Calculated properties

* SrLa2Sn2 (P4/mbm): r2SCAN average Sr Bader charge 1.20 e, average La Bader charge 1.26 e, average Sn Bader charge -1.86 e
* La3RhAu (Cmcm): r2SCAN average La Bader charge 1.21 e, average Rh Bader charge -1.83 e, average Au Bader charge -1.79 e
* Ba2Pt3AgBi4 (P-4m2): r2SCAN+rVV10 average Ba Bader charge 1.31 e, average Pt Bader charge -1.04 e, average Ag Bader charge -0.20 e, average Bi Bader charge 0.17 e
* Sr6CuAg (P-31c): r2SCAN average Sr Bader charge 0.85 e, average Cu Bader charge -2.66 e, average Ag Bader charge -2.45 e
* NaBiP2S6 (P1): r2SCAN average Na Bader charge 0.88 e, average Bi Bader charge 1.45 e, average P Bader charge 1.32 e, average S Bader charge -0.83 e
* Ta3Nb6W (P21/m): r2SCAN average Ta Bader charge -0.10 e, average Nb Bader charge 0.20 e, average W Bader charge -0.89 e
* K3LuCl6 (R-3): r2SCAN+rVV10 average K Bader charge 0.87 e, average Lu Bader charge 2.14 e, average Cl Bader charge -0.79 e
* Sc2IrAuGa4 (Amm2): r2SCAN average Sc Bader charge 1.60 e, average Ir Bader charge -1.74 e, average Au Bader charge -1.53 e, average Ga Bader charge 0.02 e
* TlNiVBr6 (C2): r2SCAN+U+rVV10 average Tl Bader charge 0.73 e, average Ni Bader charge 1.02 e, average V Bader charge 1.63 e, average Br Bader charge -0.56 e
* Y3MgAu4 (R-3m): r2SCAN average Y Bader charge 1.76 e, average Mg Bader charge 1.51 e, average Au Bader charge -1.70 e
* AsTe (Fm-3m): r2SCAN+rVV10 average As Bader charge -0.07 e, average Te Bader charge 0.07 e
* Ca2Rh3Al9 (Cmcm): r2SCAN average Ca Bader charge 1.29 e, average Rh Bader charge -4.10 e, average Al Bader charge 1.08 e
* Ti3V (Cmcm): r2SCAN average Ti Bader charge 0.33 e, average V Bader charge -0.98 e
* Y3AlS (Pnma): r2SCAN+rVV10 average Y Bader charge 1.34 e, average Al Bader charge -2.18 e, average S Bader charge -1.80 e
* monoclinic Nb6C5: r2SCAN average Nb Bader charge 1.56 e, average C Bader charge -1.87 e
* CsV4Se8O24Cl (I4): r2SCAN+U average Cs Bader charge 0.93 e, average V Bader charge 2.20 e, average Se Bader charge 2.11 e, average Cl Bader charge -0.66 e, average O Bader charge -1.08 e
* zirconium diiodide (ZrI2) (Pmn2_1): r2SCAN+rVV10 average Zr Bader charge 1.26 e, average I Bader charge -0.63 e
* Ba5Rh2Ag (I4/mcm): r2SCAN average Ba Bader charge 0.93 e, average Rh Bader charge -1.63 e, average Ag Bader charge -1.39 e
* CsNa2MoF6 (P2_1/c): r2SCAN+U average Cs Bader charge 0.92 e, average Na Bader charge 0.91 e, average Mo Bader charge 2.15 e, average F Bader charge -0.82 e
* Ti4TaC5 (I4/m): r2SCAN average Ti Bader charge 1.79 e, average Ta Bader charge 2.09 e, average C Bader charge -1.85 e
* Ag2InAl (Pmm2): r2SCAN average Ag Bader charge -0.41 e, average In Bader charge 0.12 e, average Al Bader charge 0.71 e
* LaTi2Ni2 (I4/mmm): r2SCAN average La Bader charge 1.20 e, average Ti Bader charge 1.06 e, average Ni Bader charge -1.66 e
* TlRe3Se4Cl2 (P-1): r2SCAN+rVV10 average Tl Bader charge 0.73 e, average Re Bader charge 0.80 e, average Se Bader charge -0.48 e, average Cl Bader charge -0.61 e
* C2H6N8O3Pb (P2_1/c): r2SCAN+rVV10 average Pb Bader charge 1.49 e, average C Bader charge 1.08 e, average O Bader charge -1.26 e, average N Bader charge -0.45 e, average H Bader charge 0.63 e